Computed values

According to LDA, Sr2PdAu5Ga2 (P4mm) (remark: doubtful: it includes the strain energy of another functional's geometry) has a ΔE<sub>mix</sub> vs. P4/nmm SrAu<sub>3</sub>Ga and P4/nmm SrPd<sub>3</sub>Ga of 2.960 meV atom⁻¹.